Computed values

1. GeSb₂Se₂Te₂ in R3̄m, rhombohedral: r2SCAN meta-GGA unit cell volume (hexagonal axes) 573.8 Å³, number of atoms in the cell 21
2. danburite (CaSi₂B₂O₈): r2SCAN meta-GGA unit cell volume (52 atoms) 545.5 Å³, volume per atom 10.49 Å³
3. Au₃Cu₅Sc₂Ca₆ in I4mm, tetragonal: r2SCAN meta-GGA unit cell volume 685.9 Å³, number of formula units Z 2
4. Ni₂YGeP in I4mm, tetragonal: r2SCAN meta-GGA unit cell volume (10 atoms) 148.7 Å³
5. HgZnSSe in P3m1, trigonal: Stillinger-Weber (force field) unit cell volume 96.04 Å³, number of formula units Z 1
6. Mg₂CdTe₃ in Cc, monoclinic: PBEsol+D3 unit cell volume 794.8 Å³, number of formula units Z 4
7. InAlSnCl6 in Pna21: HSEsol unit cell volume (Z = 4) 1228 Å³
8. ordered Ge₀.₁₂₅Si₀.₈₇₅ in Cm, monoclinic: DFT (PBE) unit cell volume 332.9 Å³, number of atoms in the cell 16, volume per atom 20.81 Å³
9. Cu₃Ga in Pm3̄m, cubic: DFT-LDA unit cell volume 46.30 Å³, number of formula units Z 1
10. CaZnSiGeN4 in I-4: r2SCAN meta-GGA unit cell volume 190.6 Å³, number of atoms in the cell 16
11. GaAl2BAs4 in Pmm2: r2SCAN meta-GGA unit cell volume 163.1 Å³, number of atoms in the cell 8
12. Cd5OS4 in I-4m2: r2SCAN meta-GGA unit cell volume (Z = 2) 463.0 Å³
13. GaAl₃N₄ in P4̄3m, cubic: DFT-LDA unit cell volume 83.77 Å³, number of formula units Z 1, volume per atom 10.47 Å³
14. NbSe₂H in R3m, rhombohedral: r2SCAN+D3(BJ) unit cell volume (hexagonal axes, 12 atoms) 201.4 Å³
15. Cu₂GeO₄ in P4/nmm, tetragonal: r2SCAN+U unit cell volume (Z = 2) 173.5 Å³, volume per atom 12.39 Å³
16. YSeS in P2₁/c, monoclinic: r2SCAN+rVV10 unit cell volume (12 atoms) 255.7 Å³
17. Mg3PbS4 in Pm-3m: MACE-MPA-0 (machine-learned potential) unit cell volume (8 atoms) 165.2 Å³, volume per atom 20.65 Å³
18. SnZrSi2O8 in I-4m2: SevenNet-l3i5 (machine-learned potential) unit cell volume 268.2 Å³, number of atoms in the cell 24, volume per atom 11.18 Å³
19. HfPbGeSiO8 in P-1: DFT (PBE) unit cell volume 135.0 Å³, number of formula units Z 1
20. NbLiO₂ in P6̄m2, hexagonal: DFT (PBEsol) unit cell volume (Z = 4) 158.3 Å³
21. CoFeLu in P4₁22, tetragonal: r2SCAN meta-GGA unit cell volume (Z = 4) 183.1 Å³
22. Cd₄SSe₃ in P4̄3m, cubic: r2SCAN meta-GGA unit cell volume 224.1 Å³, number of formula units Z 1
23. Ga₃Mn₂Er₂ in Pnma, orthorhombic: DFT (PBE) unit cell volume 527.2 Å³, number of atoms in the cell 28
24. AlSc₄CuTe₈ in P4̄2m, tetragonal: HSEsol unit cell volume (14 atoms) 475.5 Å³